When orthorhombic ZnSiO₃ (Pbca) is calculated with r²SCAN, the second-order elastic constant C11 is 175 GPa, the second-order elastic constant C12 is 20.2 GPa, the second-order elastic constant C13 is 27.7 GPa, the second-order elastic constant C22 is 151 GPa, the second-order elastic constant C23 is 41.4 GPa and the second-order elastic constant C33 is 94.8 GPa.
We ran r2SCAN+rVV10 on monoclinic C₁₃H₂₂O (P2₁) and found that its second-order elastic constant C11 is 13.9 GPa, its second-order elastic constant C12 is 7.3 GPa, its second-order elastic constant C13 is 7.7 GPa, its second-order elastic constant C22 is 13.0 GPa, its second-order elastic constant C23 is 6.4 GPa and its second-order elastic constant C33 is 13.8 GPa.
We ran HSE on tetragonal K₃NaS₂ (P4̄m2) and found that its calculated electronic band gap is 3.2 eV.
When tetragonal Pd₁₂NbMg₃ (P4/mmm) is calculated with r²SCAN, the ε″ (interband, 0.5 eV) is 87, the ε″ (interband, 0.75 eV) is 66, the ε″ (interband, 1 eV) is 35, the ε″ (interband, 1.25 eV) is 30, the ε″ (interband, 1.5 eV) is 32 and the ε″ (interband, 2 eV) is 24.
We ran r²SCAN on monoclinic Zn₃PtZr (P2₁/m) and found that its shear modulus G is 52.8 GPa, its modulus of elasticity in tension is 140 GPa, its Poisson's ratio is 0.33, its ρ is 10.2 g/cc, its hydrostatic bulk modulus is 130 GPa and its universal anisotropy index (5G_V/G_R + K_V/K_R − 6) is 1.6.
When tetragonal AuCa₂SrN (P4/mmm) is calculated with r²SCAN, the N_4d(E_F) of Sr in states/(eV·Sr atom) is 0.51, the N_3d(E_F) of Ca in states/(eV·Ca atom) is 0.34, the N_5d(E_F) of Au in states/(eV·Au atom) is 0.025 and the N_2p(E_F) of N in states/(eV·N atom) is 0.15.
We ran r²SCAN on hexagonal SnNi₆Co (P6̄m2) and found that its ε″ (interband, 0.5 eV) is 113, its ε″ (interband, 0.75 eV) is 71, its ε″ (interband, 1 eV) is 48, its ε″ (interband, 1.25 eV) is 37, its ε″ (interband, 1.5 eV) is 34 and its ε″ (interband, 2 eV) is 22.
We ran HSE on W2O2(PO4)(P2O7) (P-1) and found that its calculated electronic band gap is 1.0 eV.
When tetragonal ZnCd₂MgTe₄ (I4̄) (temperature: 300, mass of: Cd, mass: 24.3) is calculated with Boltzmann equation in r2SCAN+rVV10, with Cd's mass set to 24.3, the κ_l,avg (300 K, BTE, r2SCAN, mass of one element modified) is 8.27 W/m-K, the phonon thermal conductivity κ_ph in the highest-κ direction at room temperature, from the Boltzmann equation with r2SCAN and a modified mass for one element is 8.43 W/m-K, the κ_lat along the lowest-conductivity axis (T = 300 K, BTE, r²SCAN, mass of one atomic species changed) is 7.95 W/m-K, the lattice thermal conductivity anisotropy κ_max/κ_min at room temperature with one element's mass changed (BTE, r2SCAN) is 1.06, the κ_lat (avg., isotopically pure, 300 K, r2SCAN-BTE, mass of one element modified) is 8.48 W/m-K and the r²SCAN BTE mode-averaged phonon linewidth normalized by frequency at room temperature with mass substitution on one element is 1.42 %.
When rhombohedral Ru₂Co₇Y₃ (R3̄m) is calculated with HSE, the atomic volume is 16 Å^3/atom.
When monoclinic CrRb₂O₃ (C2/c) is calculated with r2SCAN+U, the net magnetization is 0.3 μB per atom.
When strontium vacancy diffusion in monoclinic BiSrO₃ (P2₁/c) (ion charge: 2, path: the easiest) is calculated with r2SCAN on a learned potential's paths, the migration energy barrier is 2.09 eV.